Calculated properties

At the SevenNet-0+D3(BJ) (machine-learned potential) level, In2Ga2S3Se (Cm, monoclinic) shows a volume of the conventional unit cell of 395.8 Å³ and a number of formula units Z of 2. At the r2SCAN+rVV10 level, matlockite-type BaClF (P4/nmm, tetragonal) shows a cell volume V (Z = 2) of 137.6 Å³. At the DFT-r2SCAN level, Ta4SiSb2 (I4/mcm, tetragonal) shows a cell volume V of 529.2 Å³ and a number of atoms in the cell of 28. At the DFT-r2SCAN level, InGa2Al3As4Sb2 (Cm, monoclinic) shows a unit cell volume (24 atoms) of 618.5 Å³ and a volume per atom of 25.77 Å³. At the DFT-r2SCAN level, MoCoGaC (P6_3mc, hexagonal) shows a unit cell volume (8 atoms) of 94.30 Å³. At the vdW-DF3-opt1 level, TaW3 (P4/nmm) shows a conventional cell volume (Z = 2) of 129.4 Å³. According to DFT-PBEsol, V2MoSe8 (Cmm2, orthorhombic) has a volume of the conventional unit cell of 629.7 Å³ and a number of formula units Z of 2. According to DFT-HSE06, AgCuCdSiS4 (I-4, tetragonal) has a conventional cell volume (16 atoms) of 333.6 Å³.